Calculated properties

K3Pt2O6 (R-3) was studied in r2SCAN, where its unit cell volume (hexagonal axes) equals 1095 Å³ and its number of formula units Z equals 6.

lutetium scandium sulfide (LuSc2S3) (P-3m1, no. 164) was studied in r2SCAN, where its unit-cell volume equals 109.4 Å³ and its number of atoms in the cell equals 6.